With r2SCAN+SOC, we obtain for hole carriers in triclinic C₁₀H₁₈O₄Pb [P-1, no. 2] a S at carrier concentration 1e+18 cm⁻³ and T = 300 K of 671 μV K⁻¹, a S at carrier concentration 1e+19 cm⁻³ and T = 300 K of 472 μV K⁻¹, a S at carrier concentration 1e+20 cm⁻³ and T = 300 K of 274 μV K⁻¹ and a S at carrier concentration 1e+21 cm⁻³ and T = 300 K of 76 μV K⁻¹. Calculations on free carriers (electrons) in monoclinic BaMg₂O₇Si₂ [C2/c, no. 15] with r2SCAN+SOC yield a S at carrier concentration 1e+18 cm⁻³ and T = 300 K of -386 μV K⁻¹, a S at carrier concentration 1e+19 cm⁻³ and T = 300 K of -197 μV K⁻¹ and a S at carrier concentration 1e+20 cm⁻³ and T = 300 K of -61 μV K⁻¹. Calculations on hole carriers in orthorhombic O₅TaV [Pnma, no. 62] with r2SCAN+SOC yield a S at carrier concentration 1e+18 cm⁻³ and T = 300 K of 694 μV K⁻¹, a S at carrier concentration 1e+19 cm⁻³ and T = 300 K of 496 μV K⁻¹, a S at carrier concentration 1e+20 cm⁻³ and T = 300 K of 298 μV K⁻¹ and a S at carrier concentration 1e+21 cm⁻³ and T = 300 K of 108 μV K⁻¹. With r2SCAN+SOC, we obtain for electrons in TiAsTe [Immm] (remark: The undoped crystal's own electrons and holes change the coefficient by 10 μV/K or more up to 10²⁰ per cm³ at 300 K, up to 10²¹ at 600 K and up to 10²¹ at 900 K, and the second set's often at heavier doping and lower temperature too. Those values, of which some even have their sign reversed, hang on the overlap, and on giving electrons and holes the same relaxation time. r2SCAN can close a real gap. HSE06 gives these bands no gap) a S at carrier concentration 1e+18 cm⁻³ and T = 300 K of 11 μV K⁻¹, a S at carrier concentration 1e+19 cm⁻³ and T = 300 K of 11 μV K⁻¹, a S at carrier concentration 1e+20 cm⁻³ and T = 300 K of 6 μV K⁻¹ and a S at carrier concentration 1e+21 cm⁻³ and T = 300 K of -43 μV K⁻¹. Calculations on free carriers (electrons) in monoclinic FO₃TiY [C2/m, no. 12] with r2SCAN+SOC (remark: The electrons are so heavy that they may hop rather than move in bands, which the calculation assumes) yield a S at carrier concentration 1e+18 cm⁻³ and T = 300 K of -746 μV K⁻¹, a S at carrier concentration 1e+19 cm⁻³ and T = 300 K of -547 μV K⁻¹, a S at carrier concentration 1e+20 cm⁻³ and T = 300 K of -348 μV K⁻¹ and a S at carrier concentration 1e+21 cm⁻³ and T = 300 K of -143 μV K⁻¹. With hybrid DFT (HSE06), we obtain for hole carriers in hexagonal AgSnTm [P6₃mc, no. 186] a S at carrier concentration 1e+18 cm⁻³ and T = 300 K of -11 μV K⁻¹, a S at carrier concentration 1e+19 cm⁻³ and T = 300 K of -11 μV K⁻¹, a S at carrier concentration 1e+20 cm⁻³ and T = 300 K of -11 μV K⁻¹ and a S at carrier concentration 1e+21 cm⁻³ and T = 300 K of 5 μV K⁻¹. With r2SCAN+SOC, we obtain for hole carriers in orthorhombic GeS₂Sn [Pmc2₁, no. 26] (remark: The undoped crystal's own electrons and holes change the coefficient by 10 μV/K or more up to 10¹⁸ per cm³ at 900 K, and the second set's often at heavier doping and lower temperature too. Those values hang on the gap, and on giving electrons and holes the same relaxation time. r2SCAN usually makes a gap too narrow. HSE06 gives these bands a gap of 1.28 eV) a S at carrier concentration 1e+18 cm⁻³ and T = 300 K of 428 μV K⁻¹, a S at carrier concentration 1e+19 cm⁻³ and T = 300 K of 237 μV K⁻¹, a S at carrier concentration 1e+20 cm⁻³ and T = 300 K of 105 μV K⁻¹ and a S at carrier concentration 1e+21 cm⁻³ and T = 300 K of 61 μV K⁻¹. Calculations on hole carriers in orthorhombic BaF₅Ga [P2₁2₁2₁, no. 19] with r2SCAN+SOC (remark: The holes are so heavy that they may hop rather than move in bands, which the calculation assumes) yield a S at carrier concentration 1e+18 cm⁻³ and T = 300 K of 814 μV K⁻¹, a S at carrier concentration 1e+19 cm⁻³ and T = 300 K of 616 μV K⁻¹, a S at carrier concentration 1e+20 cm⁻³ and T = 300 K of 418 μV K⁻¹ and a S at carrier concentration 1e+21 cm⁻³ and T = 300 K of 223 μV K⁻¹. With r2SCAN+SOC, we obtain for electrons in BaVO2(AsO4) [P21/c] (remark: The electrons are so heavy that they may hop rather than move in bands, which the calculation assumes) a S at carrier concentration 1e+18 cm⁻³ and T = 300 K of -743 μV K⁻¹, a S at carrier concentration 1e+19 cm⁻³ and T = 300 K of -544 μV K⁻¹, a S at carrier concentration 1e+20 cm⁻³ and T = 300 K of -346 μV K⁻¹ and a S at carrier concentration 1e+21 cm⁻³ and T = 300 K of -144 μV K⁻¹. With r2SCAN+SOC, we obtain for free carriers (electrons) in cubic AuF₆Sb [Fm-3m, no. 225] (remark: The undoped crystal's own electrons and holes change the coefficient by 10 μV/K or more up to 10¹⁹ per cm³ at 600 K and up to 10¹⁹ at 900 K, and the second set's often at heavier doping and lower temperature too. Those values hang on the gap, and on giving electrons and holes the same relaxation time. r2SCAN usually makes a gap too narrow. HSE06 gives these bands a gap of 1.70 eV) a S at carrier concentration 1e+18 cm⁻³ and T = 300 K of -406 μV K⁻¹, a S at carrier concentration 1e+19 cm⁻³ and T = 300 K of -214 μV K⁻¹ and a S at carrier concentration 1e+20 cm⁻³ and T = 300 K of -68 μV K⁻¹. Calculations on hole carriers in trigonal Ga₂Mg₂S₅ [P-3m1, no. 164] with r2SCAN+SOC yield a S at carrier concentration 1e+18 cm⁻³ and T = 300 K of 623 μV K⁻¹, a S at carrier concentration 1e+19 cm⁻³ and T = 300 K of 427 μV K⁻¹, a S at carrier concentration 1e+20 cm⁻³ and T = 300 K of 244 μV K⁻¹ and a S at carrier concentration 1e+21 cm⁻³ and T = 300 K of 63 μV K⁻¹. Calculations on hole carriers in tetragonal BaN₄SrTi₂ [P4mm, no. 99] with HSE06+SOC yield a S at carrier concentration 1e+18 cm⁻³ and T = 300 K of 647 μV K⁻¹, a S at carrier concentration 1e+19 cm⁻³ and T = 300 K of 450 μV K⁻¹, a S at carrier concentration 1e+20 cm⁻³ and T = 300 K of 261 μV K⁻¹ and a S at carrier concentration 1e+21 cm⁻³ and T = 300 K of 109 μV K⁻¹.